[r2SCAN meta-GGA] Rh6SiB2 (space group Immm): average Rh Bader charge = -0.18 e, average Si Bader charge = 0.94 e, average B Bader charge = 0.08 e
[r2SCAN meta-GGA] BaCu₂Sn (space group R-3m): average Ba Bader charge = 1.22 e, average Cu Bader charge = -0.34 e, average Sn Bader charge = -0.54 e
[r2SCAN meta-GGA] HfZr₂Co (space group Pnma): average Hf Bader charge = 0.60 e, average Zr Bader charge = 0.75 e, average Co Bader charge = -2.11 e
[r2SCAN+rVV10] Y₆PdBi₂ (space group P-62m): average Y Bader charge = 1.24 e, average Pd Bader charge = -3.15 e, average Bi Bader charge = -2.15 e
[r2SCAN+U] RbFe(SO₄)₂ (space group P-3): average Rb Bader charge = 0.92 e, average Fe Bader charge = 2.08 e, average S Bader charge = 4.11 e, average O Bader charge = -1.40 e
[r2SCAN+rVV10] C₁₀H₁₀OS (space group P-1): average O Bader charge = -1.17 e, average S Bader charge = 0.04 e
[r2SCAN+rVV10] γ-Zr(H₂PO₄)(PO₄)·2H₂O: average Zr Bader charge = 2.83 e, average H Bader charge = 0.64 e, average P Bader charge = 3.91 e, average O Bader charge = -1.45 e
[r2SCAN meta-GGA] Fe₄NiPt₅ (space group P4/mmm): average Fe Bader charge = 0.78 e, average Ni Bader charge = 0.40 e, average Pt Bader charge = -0.70 e